## BiSbCl8 [Pnma]
r²SCAN results
calculated least direct gap: 2.23 eV

## Re2ZnSr4O12 [R-3m]
r²SCAN results
calculated least direct gap: 2.34 eV
calculated band gap with spin-orbit coupling: 2.27 eV

## PbZnVO4(OH) [Pnma]
HSE results
calculated least direct gap: 4.12 eV
calculated band gap with spin-orbit coupling: 4.01 eV
calculated least direct gap with spin-orbit coupling: 4.01 eV

## C3H8N10O [P-1]
HSE results
calculated least direct gap: 5.26 eV
calculated band gap with spin-orbit coupling: 5.26 eV

## Ag2GeSiTe4 [Fmm2]
HSE results
calculated least direct gap: 0.64 eV
calculated band gap with spin-orbit coupling: 0.42 eV
calculated least direct gap with spin-orbit coupling: 0.60 eV

## alpha-bismuth oxide
r2SCAN0 results
calculated least direct gap: 4.71 eV
measured: Bi2O3 (β, tetragonal, P-421c): band gap 2.58 eV

## Pu2MgCs2S6 [C2/m]
HSE results
calculated least direct gap: 1.82 eV

## Rh3Tl2KF12 [R-3m]
HSE results
calculated least direct gap: 3.25 eV
calculated band gap with spin-orbit coupling: 3.14 eV
calculated least direct gap with spin-orbit coupling: 3.14 eV